DFT results

According to r2SCAN, orthorhombic ScCoGe (scandium cobalt germanide) in Pnma, #62 has a net magnetic moment per formula unit of 0.00 μB.